Computed values

compound & symmetry & case & method & result \\
\hline
monoclinic La₄SbAs₂Se & P2/m & 121Sb Mössbauer spectroscopy & r²SCAN+rVV10 & Sb Mössbauer isomer shift with respect to InSb 1.06 mm/s; e²qQ for Sb -0.55 mm/s; electric field gradient Vzz at Sb 1.26 ×10²¹ V/m²; Sb-site field-gradient asymmetry parameter 0.59 \\
BiSbS3 & Pnma & 121Sb Mössbauer spectrum & r²SCAN+rVV10 & Sb Mössbauer isomer shift with respect to InSb -6.39 mm/s; e²qQ for Sb 9.19 mm/s; electric field gradient Vzz at Sb -21.0 ×10²¹ V/m²; Sb-site field-gradient asymmetry parameter 0.03 \\
trigonal Sr₃MnSb₂O₉ & P3̄m1 & 121Sb Mössbauer spectroscopy & r2SCAN & Sb Mössbauer isomer shift with respect to InSb 7.33 mm/s; e²qQ for Sb -2.04 mm/s; electric field gradient Vzz at Sb 4.65 ×10²¹ V/m²; Sb-site field-gradient asymmetry parameter 0.01 \\
tetragonal CoNiSb & P4/nmm & 121Sb Mössbauer spectroscopy & r2SCAN & Sb Mössbauer isomer shift with respect to InSb 1.28 mm/s; e²qQ for Sb 3.50 mm/s; electric field gradient Vzz at Sb -7.97 ×10²¹ V/m²; Sb-site field-gradient asymmetry parameter 0.42 \\
Tl2Sb2OF10 & P2/c & 121Sb Mössbauer spectrum & r2SCAN & Sb Mössbauer isomer shift with respect to InSb 9.58 mm/s; e²qQ for Sb 2.94 mm/s; electric field gradient Vzz at Sb -6.70 ×10²¹ V/m²; Sb-site field-gradient asymmetry parameter 0.36 \\
tetragonal Pt₆SnSb & P4/mmm & 121Sb Mössbauer spectroscopy & r2SCAN & Sb Mössbauer isomer shift with respect to InSb 0.91 mm/s; e²qQ for Sb -0.88 mm/s; electric field gradient Vzz at Sb 2.00 ×10²¹ V/m²; Sb-site field-gradient asymmetry parameter 0.00 \\
hexagonal Y₆SnSb₂ & P6̄2m & 121Sb Mössbauer spectroscopy & r²SCAN+rVV10 & Sb Mössbauer isomer shift with respect to InSb 1.84 mm/s; e²qQ for Sb -0.71 mm/s; electric field gradient Vzz at Sb 1.62 ×10²¹ V/m²; Sb-site field-gradient asymmetry parameter 0.75 \\
rhombohedral Sb₂TeSe₂ & R3̄m & 121Sb Mössbauer spectroscopy & r²SCAN+rVV10 & Sb Mössbauer isomer shift with respect to InSb -6.76 mm/s; e²qQ for Sb 0.00 mm/s; electric field gradient Vzz at Sb -0.008 ×10²¹ V/m²; Sb-site field-gradient asymmetry parameter 0.00 \\
orthorhombic Ti₆C₄Sb & Cmcm & 121Sb Mössbauer spectroscopy & r2SCAN & Sb Mössbauer isomer shift with respect to InSb 1.53 mm/s; e²qQ for Sb -4.29 mm/s; electric field gradient Vzz at Sb 9.79 ×10²¹ V/m²; Sb-site field-gradient asymmetry parameter 0.36 \\
triclinic Cs₂Sb₂Se₅ & P1̄ & 121Sb Mössbauer spectroscopy & r²SCAN+rVV10 & Sb Mössbauer isomer shift with respect to InSb -4.11 mm/s; e²qQ for Sb 8.61 mm/s; electric field gradient Vzz at Sb -19.6 ×10²¹ V/m²; Sb-site field-gradient asymmetry parameter 0.44 \\
Nb14WSb & Cmmm & 121Sb Mössbauer spectrum & r2SCAN & Sb Mössbauer isomer shift with respect to InSb 2.79 mm/s; e²qQ for Sb -3.20 mm/s; electric field gradient Vzz at Sb 7.29 ×10²¹ V/m²; Sb-site field-gradient asymmetry parameter 0.89 \\
tetragonal GdScSb & P4/nmm & 121Sb Mössbauer spectroscopy & r²SCAN+rVV10 & Sb Mössbauer isomer shift with respect to InSb 1.96 mm/s; Sb-site field-gradient asymmetry parameter 0.00 \\
Pd7Ge2Sb & I4/mmm & 121Sb Mössbauer spectrum & r2SCAN & Sb Mössbauer isomer shift with respect to InSb 0.99 mm/s; e²qQ for Sb -0.27 mm/s; electric field gradient Vzz at Sb 0.62 ×10²¹ V/m²; Sb-site field-gradient asymmetry parameter 0.00 \\
rhombohedral Sc₂SbTe & R3m & 121Sb Mössbauer spectroscopy & r²SCAN+rVV10 & Sb Mössbauer isomer shift with respect to InSb 1.40 mm/s; e²qQ for Sb -1.00 mm/s; electric field gradient Vzz at Sb 2.29 ×10²¹ V/m²; Sb-site field-gradient asymmetry parameter 0.00 \\
rhombohedral Mg₂Pd₄InSb & R3̄m & 121Sb Mössbauer spectroscopy & r2SCAN & Sb Mössbauer isomer shift with respect to InSb 1.77 mm/s; e²qQ for Sb -0.36 mm/s; electric field gradient Vzz at Sb 0.82 ×10²¹ V/m²; Sb-site field-gradient asymmetry parameter 0.00 \\
cubic Ba₄CuSb₃O₁₂ & Im3̄m & 121Sb Mössbauer spectroscopy & r2SCAN & Sb Mössbauer isomer shift with respect to InSb 5.56 mm/s; e²qQ for Sb 10.71 mm/s; electric field gradient Vzz at Sb -24.4 ×10²¹ V/m²; Sb-site field-gradient asymmetry parameter 0.00 \\
cubic MnCoRuSb & F4̄3m & 121Sb Mössbauer spectroscopy & r2SCAN & Sb Mössbauer isomer shift with respect to InSb 3.88 mm/s; e²qQ for Sb 0.00 mm/s \\
tetragonal Sn₃Sb & P4/mmm & 121Sb Mössbauer spectroscopy & r²SCAN+rVV10 & Sb Mössbauer isomer shift with respect to InSb -1.54 mm/s; e²qQ for Sb -0.41 mm/s \\
orthorhombic HfTiSb & Pnma & 121Sb Mössbauer spectroscopy & r2SCAN & Sb Mössbauer isomer shift with respect to InSb 2.59 mm/s; e²qQ for Sb -2.90 mm/s; electric field gradient Vzz at Sb 6.60 ×10²¹ V/m²; Sb-site field-gradient asymmetry parameter 0.18 \\
KThPt2Sb2 & P-3m1 & 121Sb Mössbauer spectrum & r²SCAN+rVV10 & Sb Mössbauer isomer shift with respect to InSb 1.14 mm/s; e²qQ for Sb 6.50 mm/s; electric field gradient Vzz at Sb -14.8 ×10²¹ V/m²; Sb-site field-gradient asymmetry parameter 0.00 \\
hexagonal Nb₄GeC₂Sb & P6̄m2 & 121Sb Mössbauer spectroscopy & r2SCAN & Sb Mössbauer isomer shift with respect to InSb 0.58 mm/s; e²qQ for Sb 7.06 mm/s; electric field gradient Vzz at Sb -16.1 ×10²¹ V/m²; Sb-site field-gradient asymmetry parameter 0.00 \\
tetragonal Al₂SbAs & I4̄2d & 121Sb Mössbauer spectroscopy & r²SCAN+rVV10 & Sb Mössbauer isomer shift with respect to InSb 1.56 mm/s; e²qQ for Sb 0.51 mm/s; electric field gradient Vzz at Sb -1.16 ×10²¹ V/m²; Sb-site field-gradient asymmetry parameter 0.00 \\
cubic Ti₆PtSb & Pm3̄ & 121Sb Mössbauer spectroscopy & r2SCAN & Sb Mössbauer isomer shift with respect to InSb 2.68 mm/s; e²qQ for Sb -0.09 mm/s; electric field gradient Vzz at Sb 0.196 ×10²¹ V/m²; Sb-site field-gradient asymmetry parameter 0.65 \\
GdSbTe3 & R3m & 121Sb Mössbauer spectrum & r²SCAN+rVV10 & Sb Mössbauer isomer shift with respect to InSb -6.31 mm/s; e²qQ for Sb 0.56 mm/s; electric field gradient Vzz at Sb -1.28 ×10²¹ V/m²; Sb-site field-gradient asymmetry parameter 0.02 \\
tetragonal Ba₄SbAsO & I4mm & 121Sb Mössbauer spectroscopy & r²SCAN+rVV10 & Sb Mössbauer isomer shift with respect to InSb 1.28 mm/s; e²qQ for Sb 2.32 mm/s; electric field gradient Vzz at Sb -5.28 ×10²¹ V/m²; Sb-site field-gradient asymmetry parameter 0.00 \\
trigonal BaVSbO₆ & P3̄1c & 121Sb Mössbauer spectroscopy & r2SCAN & Sb Mössbauer isomer shift with respect to InSb 7.70 mm/s; e²qQ for Sb -0.36 mm/s; electric field gradient Vzz at Sb 0.83 ×10²¹ V/m²; Sb-site field-gradient asymmetry parameter 0.00 \\
LaSbTe & Pnma & 121Sb Mössbauer spectrum & r²SCAN+rVV10 & Sb Mössbauer isomer shift with respect to InSb -1.14 mm/s; e²qQ for Sb 20.35 mm/s; electric field gradient Vzz at Sb -46.4 ×10²¹ V/m² \\
pyrite-type PtSb2 & Pa-3 & 121Sb Mössbauer spectrum & r2SCAN & Sb Mössbauer isomer shift with respect to InSb -0.26 mm/s; e²qQ for Sb -2.62 mm/s; electric field gradient Vzz at Sb 5.97 ×10²¹ V/m²; Sb-site field-gradient asymmetry parameter 0.00 \\
trigonal Ca₃Al₃SbSi₂O₁₄ & P321 & 121Sb Mössbauer spectroscopy & r2SCAN & Sb Mössbauer isomer shift with respect to InSb 8.66 mm/s; e²qQ for Sb 1.68 mm/s; electric field gradient Vzz at Sb -3.83 ×10²¹ V/m²; Sb-site field-gradient asymmetry parameter 0.00 \\
SbCl4F & I-4 & 121Sb Mössbauer spectrum & r²SCAN+rVV10 & Sb Mössbauer isomer shift with respect to InSb 4.96 mm/s; e²qQ for Sb 6.45 mm/s; electric field gradient Vzz at Sb -14.7 ×10²¹ V/m²; Sb-site field-gradient asymmetry parameter 0.88 \\
tetragonal CrZrSbO₆ & P4₂nm & 121Sb Mössbauer spectroscopy & r2SCAN & Sb Mössbauer isomer shift with respect to InSb 8.12 mm/s; e²qQ for Sb 2.01 mm/s; electric field gradient Vzz at Sb -4.59 ×10²¹ V/m²; Sb-site field-gradient asymmetry parameter 0.08 \\